DFT results

formula & symmetry & method & total magnetic moment per atom [Bohr magnetons per atom] \\
\hline
tetragonal Ga$_4$S$_4$Si & I-4, no. 82 & r²SCAN+rVV10 & 0.00 \\
cubic Al$_3$Co$_8$Fe$_5$ & Pm-3m, no. 221 & r2SCAN & 1.56 \\
monoclinic ordered Zr$_{1.5}$Ti$_{0.5}$GeO$_6$ & C2, no. 5 & PBE0 & 0.00 \\
hexagonal Pa$_2$Re$_3$V & P6$_3$/mmc, no. 194 & r2SCAN & 0.00 \\